With r2SCAN + spin-orbit coupling, we obtain for C<sub>11</sub>H<sub>12</sub>NO<sub>5</sub>P (P2<sub>1</sub>, #4) a r2SCAN gap with the coupling of 3.48 eV. Calculations on sodium thallium tin fluoride (NaTlSn<sub>2</sub>F<sub>6</sub>) (R3, #146) with r2SCAN + spin-orbit coupling yield a r2SCAN gap with the coupling of 3.30 eV. Calculations on lanthanum yttrium copper telluride (La<sub>2</sub>YCuTe<sub>5</sub>) (Cmc2<sub>1</sub>, #36) with r2SCAN + spin-orbit coupling yield a r2SCAN gap with the coupling of 0.25 eV. Calculations on barium calcium bismuth sulfide (Ba<sub>2</sub>Ca<sub>2</sub>Bi<sub>2</sub>S) (I4/mmm, #139) with r2SCAN + spin-orbit coupling yield a r2SCAN gap with the coupling of 0.31 eV. Calculations on Li3In2(PO4)3 (R-3) with r2SCAN + spin-orbit coupling yield a r2SCAN gap with the coupling of 4.75 eV. With r2SCAN + spin-orbit coupling, we obtain for PbPdSi(P<sub>2</sub>O<sub>7</sub>)<sub>2</sub> (P2<sub>1</sub>/m, #11) a r2SCAN gap with the coupling of 2.28 eV. With r2SCAN + spin-orbit coupling, we obtain for Fr2NaBi (P63/mmc) a r2SCAN gap with the coupling of 0.00 eV. With r2SCAN + spin-orbit coupling, we obtain for intermetallic Na<sub>5</sub>TlSn<sub>3</sub> (P2<sub>1</sub>/c, #14) a r2SCAN gap with the coupling of 0.44 eV. Calculations on strontium cerium tin oxide (Sr<sub>2</sub>CeSnO<sub>6</sub>) (P2<sub>1</sub>/c, #14) with r2SCAN + spin-orbit coupling yield a r2SCAN gap with the coupling of 2.52 eV. Calculations on lithium palladium selenide (Li<sub>2</sub>PdSe<sub>2</sub>) (Cmc2<sub>1</sub>, #36) with r2SCAN + spin-orbit coupling yield a r2SCAN gap with the coupling of 0.68 eV. With r2SCAN + spin-orbit coupling, we obtain for KNa<sub>2</sub>AsS<sub>4</sub> (I-42m, #121) a r2SCAN gap with the coupling of 2.30 eV. Calculations on lanthanum aluminum rhodium oxide (La<sub>2</sub>AlRhO<sub>6</sub>) (Fm-3m, #225) with r2SCAN + spin-orbit coupling yield a r2SCAN gap with the coupling of 1.78 eV. Calculations on Ca<sub>2</sub>ScSbO<sub>6</sub> (P2<sub>1</sub>/m, #11) with r2SCAN + spin-orbit coupling yield a r2SCAN gap with the coupling of 3.66 eV. With r2SCAN + spin-orbit coupling, we obtain for yttrium silver fluoride (YAgF<sub>4</sub>) (P4/mmm, #123) a r2SCAN gap with the coupling of 3.05 eV. Calculations on sodium protactinium phosphide (NaPaP<sub>2</sub>) (R-3m, #166) with r2SCAN + spin-orbit coupling yield a r2SCAN gap with the coupling of 1.24 eV. With r2SCAN + spin-orbit coupling, we obtain for Ba<sub>2</sub>ScO<sub>3</sub>F (I4mm, #107) a r2SCAN gap with the coupling of 4.02 eV.